Simulation summary

When monoclinic La5Te6Y [C2/m, No. 12] is calculated with r2SCAN+rVV10, the elastic constant (C44) is 50.6 GPa, the elastic constant (C55) is 50.5 GPa, the elastic constant (C66) is 30.0 GPa, the elastic constant (C15) is -29.3 GPa, the elastic constant (C25) is 29.5 GPa and the elastic constant (C35) is 0.2 GPa. We ran DFT (r2SCAN) on orthorhombic Ir3Ni [Imm2, No. 44] and found that its elastic constant (C11) is 571 GPa, its elastic constant (C12) is 206 GPa, its elastic constant (C13) is 200 GPa, its elastic constant (C22) is 576 GPa, its elastic constant (C23) is 208 GPa and its elastic constant (C33) is 538 GPa.